Computed values

formula, space group, case, measured, method, result
CsRu₂Se₂, "I4/mmm, no. 139", -, -, PBE, formation energy -0.44 eV per atom
Y₃Ni₂, "Cmmm, no. 65", -, -, r²SCAN, formation energy -0.28 eV per atom
ordered Hf₀.₅Zr₀.₅Fe₂, "F4̄3m, no. 216", transition: Curie, -, PBE force theorem, Curie-Weiss temperature by the force theorem 1285 K; magnon bandwidth by the force theorem 534 meV; spin-wave stiffness by the force theorem 573 meV Å²
LaIn, "Pm3̄m, no. 221", in the YIn lattice, -, PBEsol, density of states within about 0.2 eV of the Fermi level 0.715 states/eV per atom; mean Fermi velocity 3.099 10⁵ m/s; shear modulus (Hill average) 24.99 GPa; Young's modulus (Hill average) 68.93 GPa; elastic constant C11 102.7 GPa; elastic constant C12 91.02 GPa
fcc Li, -, -, Li (Im-3m): bulk modulus = 11.6 GPa (isothermal), AM05, bulk modulus 13 GPa
YbHgPb, "P6₃/mmc, no. 194", -, -, r²SCAN, density 11.97 g/cm³; energy above competing phases 111 meV/atom; cohesive energy 2.17 eV/atom; states at Fermi level 0.74 per eV per atom
ordered YSe₀.₂₅S₀.₇₅, "Pm3̄m, no. 221", -, -, LDA, bulk modulus 106 GPa
Rb₃MoN₃, "Cmcm, no. 63", -, -, r²SCAN, volume 23.8 Å³ per atom
GaAl₅N₆, "Cm, no. 8", "C-on-N substitution (site 2 of 6), 1 of 18 replaced", -, PBE, lattice constant a 11.54 Å; lattice constant b 3.163 Å; lattice constant c 7.412 Å; mean distance from the doped site to its 4 nearest neighbours 1.974 Å; change in volume per atom 0.987 %
NaMgAs, P4/nmm, -, -, r2SCANh, magnetic moment 0.00 μB per atom
Mn6AgZnCN, P4/mmm, 2 + 2 superlattice, -, PET-OMat-S (machine-learned potential), formation energy -0.11 eV per atom
C15 TaV₂, "Fd3̄m, no. 227", -, -, PBEsol, lowest optical phonon at the zone centre (negative if imaginary) 155.4 cm⁻¹; electron-phonon coupling constant λ 0.867; electrons' mean free path at 300 K 1.633 nm